[HSE06] K₂SnCl₂I₄ [C2/m]: lowest zone-centre optic mode frequency (negative when imaginary) = -26.75 cm⁻¹
[r²SCAN] Ba2MoN2 [I4/m]: volume per atom = 23.4 Å³ per atom
[r²SCAN+SOC] Ba₂BiVO₆ [Cmc2₁], electrons as charge carriers: maximum PF/τ at 300 K = 9.9 ×10¹⁰ W/(m K² s), maximum PF/τ at 600 K = 15 ×10¹⁰ W/(m K² s), maximum PF/τ at 900 K = 16 ×10¹⁰ W/(m K² s)
[r²SCAN] NiIn2S4 [Imma], (110) surface, ending in half a plane of In over S: local magnetic moment of the topmost Ni atoms = 0.86 Bohr magnetons
[r²SCAN+rVV10] Co(100) [Fm-3m]/ZnAl₂Se₄(100) [I-4] stack: minimum interfacial distance = 2.31 Å, interface dipole = -1.50 eV
[TASK] zinc telluride (ZnTe) [P6₃mc]: calculated minimum direct energy gap = 2.601 eV [experiment: ZnTe (F-43m): band gap = 2.26 eV (bulk)]
[r²SCAN with HSE06 band edges] stillwellite-type LaSiBO₅ [P3₁], Si(B) center, under the most favorable growth conditions for the defect: formation energy for E_F in the middle of the band gap = 0.47 eV
[r²SCAN+rVV10] HfZrSeS₅ [Pm], temperature: 600 K: cubic anharmonic force as a percentage of the harmonic force at classical thermal displacements = 23, 4ph percentage of the scattering rate of heat-carrying modes = 12, percentage of κ_lat carried by phonon coherences = 4
[PBEsol] Y2In [P63/mmc], +2.4% uniaxial strain along [1-100], other dimensions held: near-Fermi-level density of states (DOS, window half-width ≈ 0.2 eV) = 1.347 states/eV per atom, strain energy = 4.144 meV/atom, σ_uniaxial (tensile > 0) = 2.063 GPa
[r²SCAN with HSE06 band edges] BaGeSi3O9 [P-6c2], Ge on Si's site: (0/2-) level relative to the valence band maximum = 5.31 eV, (0/2-) level's depth below the conduction band minimum = 0.68 eV
[HSE06] Na₆HfF₁₂ [P-1]: calculated bandgap energy = 2.10 eV
[r²SCAN] Ba₃Sr₁₂La [P4/mmm]: volume per atom = 57.0 Å³ per atom
[r²SCAN] Zr2Ni2AlBi [I-42d]: electronic part of the relative permittivity (ε_el) = 20.7, ionic contribution to the dielectric constant = 5.86, n = 4.55, n_max − n_min = 0.023, normal-incidence reflectance below the band gap = 0.409, α_el = 23.4 Å³ per formula unit
[r²SCAN+rVV10] Cr(110) on a CaTiO₃(001) substrate: interface spacing = 1.27 Å
[r²SCAN] Pb3ZnSe3Te [Pm]: ρ = 6.262 g/cm3, average nearest-neighbour interatomic distance = 2.707 Å, unit-cell edge length a = 6.471 Å, unit-cell parameter b = 4.512 Å, lattice constant c = 9.552 Å, angle β between the conventional lattice vectors a and c = 90.93 degrees
[r²SCAN with HSE06 band edges] In4Sn3O12 [P1], interstitial H: (+/0) level relative to the valence band maximum = 2.74 eV, donor ionization energy (+/0) = 0.01 eV
[HSE06] LaAgSn [Pnma]: calculated bandgap energy = 0.00 eV
[HSE06] half-Heusler LiInGe: calculated bandgap energy = 0.12 eV
[r²SCAN shifted to the HSE06 gap] lead hafnate (PbHfO₃) [Pbam]: RI at 589 nm (along a) = 2.37, refractive index n_b at 589 nm = 2.40, n_c(589 nm) = 2.39
[PET-OMAD-S (machine-learned potential)] Cu2HgGeS2Se2 [Fmm2]: lowest zone-centre optic mode frequency (negative when imaginary) = 36.73 cm⁻¹, orientation-averaged phonon thermal conductivity at 300 K = 1.466 W/(m·K), direction-averaged lattice contribution to the thermal conductivity at 300 K with every element isotopically pure = 1.473 W/(m·K)
[WC] BaCaBiBr [R-3m]: calculated minimum direct energy gap = 1.899 eV
[HSE06] Ba₃S₄Br₂ [C2/c]: calculated bandgap energy = 3.29 eV
[r²SCAN] Pr3OsO7 [Cmcm] (remark: 4f levels left out): calculated bandgap energy = 1.24 eV
[r²SCAN] ScBiAl₂O₆ [R3]: ΔE_f = -2.90 eV/atom